First-principles data

| Compound | Space group | System | Functional | Result | experiment |
|---|---|---|---|---|---|
| ZnWO2Cl4 | I-4m2 | - | r2SCAN+D4 | mean electron effective mass 0.29 electron masses | - |
| Ba2TiTaO6 | P4/mmm | -1.5% biaxial strain in the (001) plane | r2SCAN | density of states within about 0.2 eV of the Fermi level 0.235 states/eV per atom | - |
| Co2S3 | No. 167 | - | HSE06 | calculated least direct gap 0.96 eV | - |
| zinc-blende AlP | F-43m | +2.4% uniaxial strain along [001] | PBEsol | density 2.337 g/cm³; mean distance to the nearest neighbour 2.374 Å; shortest distance from Al to its first shell of neighbours 2.374 Å; longest distance from Al to its first shell of neighbours 2.374 Å; mean transverse strain -0.789 % | unstrained AlP (cubic, F-43m): density 2.4 g/cm³ (300 K) |